Computed values

r²SCAN gives TiMnCo₂Ir₂Ga₂ in P4̄m2 a net spin moment of 0.65 μB/atom.
GGA-PBEsol gives Ca₂Mn₂Ge₂C in C2/m a net spin moment of 0.33 μB/atom.